{"formula": "NbSeO5", "sg": "P1", "xc": "r2SCAN+rVV10", "hull distance [meV/atom]": 56, "cohesive energy E_c [eV atom⁻¹]": 5.14, "mass per unit volume [g/cm^3]": 4.40}
{"formula": "BaAg2O4", "sg": "I41/a", "xc": "DFT (r2SCAN)", "hull distance [meV/atom]": 0.0, "cohesive energy E_c [eV atom⁻¹]": 3.81, "mass per unit volume [g/cm^3]": 6.55}
{"formula": "K2ThRe2N6", "sg": "C2/m", "xc": "DFT (r2SCAN)", "hull distance [meV/atom]": 44, "cohesive energy E_c [eV atom⁻¹]": 5.37, "mass per unit volume [g/cm^3]": 6.08, "E_form (SOC) [eV atom⁻¹]": -0.677}
{"formula": "Tl5LaSe4", "sg": "C2/m", "xc": "r2SCAN+rVV10", "hull distance [meV/atom]": 18, "cohesive energy E_c [eV atom⁻¹]": 3.57, "mass per unit volume [g/cm^3]": 7.78, "E_form (SOC) [eV atom⁻¹]": -0.840}
{"formula": "Ag5PS4Cl2", "sg": "Amm2", "xc": "DFT (r2SCAN)", "hull distance [meV/atom]": 0.0, "cohesive energy E_c [eV atom⁻¹]": 3.08, "mass per unit volume [g/cm^3]": 4.94}
{"formula": "CuTcO4Br", "sg": "C2/m", "xc": "r2SCAN+U", "hull distance [meV/atom]": 75, "mass per unit volume [g/cm^3]": 4.20}
{"formula": "Ba2CaAl2As4", "sg": "C2/m", "xc": "r2SCAN+rVV10", "hull distance [meV/atom]": 5, "cohesive energy E_c [eV atom⁻¹]": 4.10, "mass per unit volume [g/cm^3]": 4.62}
{"formula": "C17H38N4O3", "sg": "P1", "xc": "r2SCAN+rVV10", "hull distance [meV/atom]": 134, "cohesive energy E_c [eV atom⁻¹]": 4.21, "mass per unit volume [g/cm^3]": 1.19}
{"formula": "NaCm(CO3)2", "sg": "Pmc21", "xc": "DFT (r2SCAN)", "hull distance [meV/atom]": 0.0, "cohesive energy E_c [eV atom⁻¹]": 5.94, "mass per unit volume [g/cm^3]": 5.67, "total magnetic moment [μB per formula unit]": 0.00, "E_form (SOC) [eV atom⁻¹]": -2.213}
{"formula": "CoMn2O6", "sg": "P-31m", "xc": "r2SCAN+U+rVV10", "hull distance [meV/atom]": 124, "mass per unit volume [g/cm^3]": 4.75}
{"formula": "SrHfWO6", "sg": "P-31c", "xc": "DFT (r2SCAN)", "hull distance [meV/atom]": 101, "cohesive energy E_c [eV atom⁻¹]": 6.78, "mass per unit volume [g/cm^3]": 6.93, "E_form (SOC) [eV atom⁻¹]": -3.085}
{"formula": "K3ThF7", "sg": "Cm", "xc": "DFT (r2SCAN)", "hull distance [meV/atom]": 31, "cohesive energy E_c [eV atom⁻¹]": 5.02, "mass per unit volume [g/cm^3]": 3.70, "E_form (SOC) [eV atom⁻¹]": -3.689}
{"formula": "CdInO(AsO4)", "sg": "C2/c", "xc": "DFT (r2SCAN)", "hull distance [meV/atom]": 18, "cohesive energy E_c [eV atom⁻¹]": 4.11, "mass per unit volume [g/cm^3]": 5.92}
{"formula": "Rb3LaU2Te6", "sg": "C2/m", "xc": "r2SCAN+rVV10", "hull distance [meV/atom]": 0.0, "cohesive energy E_c [eV atom⁻¹]": 4.23, "mass per unit volume [g/cm^3]": 5.74, "E_form (SOC) [eV atom⁻¹]": -1.387}
{"formula": "Fr2IrF6", "sg": "I4/mmm", "xc": "DFT (r2SCAN)", "hull distance [meV/atom]": 0.0, "mass per unit volume [g/cm^3]": 6.34, "E_form (SOC) [eV atom⁻¹]": -2.427}
{"formula": "Li7MoO6", "sg": "P1", "xc": "r2SCAN+U", "hull distance [meV/atom]": 43, "mass per unit volume [g/cm^3]": 3.16}